Compound	Symmetry	Theory	Minimum ħω_p over polarizations [eV]	Ep,mid/Ep,max of the three principal plasma energies	Flat-surface solar absorptance [%]	Visible light transmission (VLT) at 200 nm film thickness [%]	Plasmonic quality factor −ε1/ε2 at 555 nm	Reflectivity at 555 nm [%]
SrY₃Te₄	R-3m, No. 166	DFT (r2SCAN)	2.53	1	49	6	0.00	9